First-principles data

BaCo₂(PO₄)₂·H₂O in No. 5 | r²SCAN+U | magnetization M: 0.00 μB/atom
FeIr₂ in No. 164, collinear up-up-down state | PBEsol+SOC | magnetization M: 0.17 μB/atom
GeSi3 in R3m | r²SCAN+rVV10 | magnetization M: 0.00 μB/atom
C₆H₁₅Cl₃CuN₂O in No. 33, 0.5 GPa | r²SCAN+D3(BJ) | magnetization M: 0.04 μB/atom
triclinic CuWO₄ | PBE+U (remark: in its own antiferromagnetic order) | magnetization M: 0.00 μB/atom
LiFeO₂ in No. 13 | HLE16 | magnetization M: 0.00 μB/atom
ThPuO₄ in No. 166 | r²SCAN+U | magnetization M: 0.67 μB/atom
ZrV₂Te₆ in No. 12 | MS0 | magnetization M: 0.36 μB/atom
FeCo₃Au₃ in No. 8 | HSE06 | magnetization M: 1.35 μB/atom
Cs₂Sc₂US₆ in No. 12 | r²SCAN+rVV10 | magnetization M: 0.18 μB/atom
Nb₁₄VW in No. 123 | r2SCAN | magnetization M: 0.00 μB/atom
Fe₂PtPd₄Ni₅ in No. 6, (001) biaxial strain, ε = +1.5% | PBEsol | magnetization M: 0.90 μB/atom
Pt₄Co₄Ge in No. 139 | LDA | magnetization M: 0.76 μB/atom
LaAgOS in No. 129 | r²SCAN+rVV10 | magnetization M: 0.00 μB/atom
TaCo2Ni in P4/mmm | r2SCAN | magnetization M: 0.22 μB/atom
Ca2RhCu3 in Cm | r2SCAN | magnetization M: 0.00 μB/atom
Ag₃PuCl₈ in No. 12 | r²SCAN+rVV10 | magnetization M: 0.25 μB/atom
BiMnSe₂I in No. 12 | r²SCAN+rVV10 | magnetization M: 0.00 μB/atom
wolframite-type NiMoO4 in P2/c, -2% biaxial strain in the (010) plane | PBEsol (remark: not the ground state) | magnetization M: 0.33 μB/atom
SrGaAsO in No. 186 | HSE06 | magnetization M: 0.00 μB/atom
K₅CrO₄F₂ in No. 38 | r²SCAN+U | magnetization M: 0.08 μB/atom
AgCrF₅ in No. 71, ferromagnetic (001) planes stacked antiferromagnetically | PBEsol | magnetization M: 0.00 μB/atom
Li₃CaHf₈Zr₄N₁₆ in No. 139 | r2SCAN | magnetization M: 0.00 μB/atom
Ni₆Cu₃Al in No. 11 | r2SCAN | magnetization M: 0.20 μB/atom